Calculated properties

NbNiPt intermetallic (Imm2, #44); r2SCAN; magnetic moment: 0.00 μB/formula unit
K2SiAs2 (Ibam, #72); r2SCAN+rVV10; net magnetic moment: 0.00 μB per formula unit
CuGaBr4 (copper gallium bromide) (P-42c, #112); r2SCAN+rVV10; net magnetic moment: 0.00 μB per formula unit
AlBSF4 (P2_1/c, #14); r2SCAN+rVV10; net magnetic moment: 0.00 μB per formula unit